DFT results

DFT-r2SCAN run on CuRuZr2 (P4/mmm) finished: energy above the convex hull = 52 meV/atom, atomization energy per atom = 5.78 eV/atom, DOS at the Fermi level = 0.73 per eV per atom, unrenormalised electronic heat capacity coefficient = 6.92 mJ/(mol K²), crystallographic density D_x = 8.32 g/cm3